formula; space group; theory; result
LiMn4O8; #19; r2SCAN+U; "rms displacement along one axis at 298 K (Li) 0.101 Å; rms displacement along one axis at 298 K (Mn) 0.061 Å; rms displacement along one axis at 298 K (O) 0.071 Å"
Ti2Ru3As2; #160; r2SCAN; "rms displacement along one axis at 298 K (Ti) 0.062 Å; rms displacement along one axis at 298 K (Ru) 0.056 Å; rms displacement along one axis at 298 K (As) 0.064 Å"
Sr2SiSe2S2; #11; r2SCAN+rVV10; "rms displacement along one axis at 298 K (Sr) 0.117 Å; rms displacement along one axis at 298 K (Si) 0.096 Å; rms displacement along one axis at 298 K (Se) 0.125 Å; rms displacement along one axis at 298 K (S) 0.107 Å"
Cs3FeBr5; I4/mcm; r2SCAN+U+rVV10; "rms displacement along one axis at 298 K (Cs) 0.175 Å; rms displacement along one axis at 298 K (Fe) 0.162 Å; rms displacement along one axis at 298 K (Br) 0.187 Å"
Ni2HfSb; #194; r2SCAN; "rms displacement along one axis at 298 K (Ni) 0.085 Å; rms displacement along one axis at 298 K (Hf) 0.069 Å; rms displacement along one axis at 298 K (Sb) 0.072 Å"
rubidium perbromate; #62; r2SCAN; "rms displacement along one axis at 298 K (Rb) 0.178 Å; rms displacement along one axis at 298 K (Br) 0.159 Å; rms displacement along one axis at 298 K (O) 0.220 Å"
thulium dititanate; #227; r2SCAN; "rms displacement along one axis at 298 K (Tm) 0.119 Å; rms displacement along one axis at 298 K (Ti) 0.096 Å; rms displacement along one axis at 298 K (O) 0.078 Å"
Sr3V2H2O5; #71; r2SCAN; "rms displacement along one axis at 298 K (Sr) 0.074 Å; rms displacement along one axis at 298 K (V) 0.058 Å; rms displacement along one axis at 298 K (O) 0.079 Å; rms displacement along one axis at 298 K (H) 0.144 Å"
LaMnOSe2; C2/m; r2SCAN; "rms displacement along one axis at 298 K (La) 0.081 Å; rms displacement along one axis at 298 K (Mn) 0.088 Å; rms displacement along one axis at 298 K (O) 0.093 Å; rms displacement along one axis at 298 K (Se) 0.094 Å"